Calculated properties

r2SCAN+rVV10 gives trigonal Sn₆MgLi₁₀F₃₆ (P312) a density of 2.94 g/cm³, an energy above competing phases of 76 meV/atom and a cohesive energy of 4.32 eV/atom. DFT (r2SCAN) gives cubic Cd₄Sc₃Pa (Im-3m) a density of 7.21 g/cm³, an energy above competing phases of 193 meV/atom, a cohesive energy of 2.92 eV/atom and a states at Fermi level of 0.86 per eV per atom. r2SCAN+rVV10 gives orthorhombic CsAlI₄ (cesium tetraiodoaluminate) (Pnma) a density of 3.99 g/cm³, an energy above competing phases of 22 meV/atom and a cohesive energy of 2.88 eV/atom. DFT (r2SCAN) gives hexagonal TaZrN₂ (P6₃/mmc) a density of 11.09 g/cm³ and a states at Fermi level of 0.446 per eV per atom. DFT (PBEsol) predicts that cubic Pb₇NaS₈ (Fm-3m) has a density of 7.22 g/cm³ and a states at Fermi level of 0.45 per eV per atom. When FeBeSi (Γ) is measured, the density is 5.13 g/cm³. DFT (r2SCAN) gives FeBeSi (I4mm) a density of 5.40 g/cm³ and a cohesive energy of 4.63 eV/atom. DFT (r2SCAN) predicts that monoclinic OsLi₅O₆ (C2/m) has a density of 5.21 g/cm³, an energy above competing phases of -127 meV/atom and a cohesive energy of 4.61 eV/atom. DFT (PBE) predicts that hexagonal SnTi₅S₄ (P-6m2) has a density of 5.08 g/cm³, an energy above competing phases of 20 meV/atom, a cohesive energy of 5.43 eV/atom and a states at Fermi level of 0.40 per eV per atom. r2SCAN+rVV10 gives tetragonal SnZnRh₂Mg₄ (P4/mmm) a density of 6.09 g/cm³, an energy above competing phases of 121 meV/atom, a cohesive energy of 3.32 eV/atom and a states at Fermi level of 0.38 per eV per atom. Measurements on Te (P3121) find a cohesive energy of 199 kJ/mol (standard atomisation enthalpy). Measurements on Te (hexagonal-rhombohedral, metallic, P3121) find a density of 6.24 g/cm³. DFT (PBE) gives tetragonal Te (tellurium) (I4/mmm) a density of 6.51 g/cm³, an energy above competing phases of 67 meV/atom, a cohesive energy of 2.35 eV/atom and a states at Fermi level of 0.60 per eV per atom. DFT (r2SCAN) predicts that monoclinic Mn₂Ba₂As₂O (C2/m) has a density of 5.65 g/cm³, an energy above competing phases of -21 meV/atom and a cohesive energy of 4.25 eV/atom. r2SCAN+rVV10 gives TlAg4Te4 (C2/m) a density of 7.65 g/cm³, an energy above competing phases of 34 meV/atom, a cohesive energy of 2.88 eV/atom and a states at Fermi level of 0.19 per eV per atom.